NaCoGaF₆ (space group P-31c, No. 163) | r²SCAN+U | in-plane (ab) electron effective mass 9.8 m0
C₄H₈ErNO₈ (space group P2₁, No. 4) | r²SCAN+rVV10 | m_e* (22° from [100]) 3.8 m0 | electron effective mass m_e* along the b direction 4.9 m0 | electron effective mass m_e* at 13° to [101] 17 m0
Ca4PNSe (space group Cmcm) | DFT (r2SCAN) | electron effective mass along [001] 0.32 m0 | electron effective mass along [100] 0.32 m0 | electron effective mass m_e* along the b direction 1.1 m0
CaNpVO6 (space group C2/c) | DFT (r2SCAN) | electron effective mass m_e* along the b direction 46 m0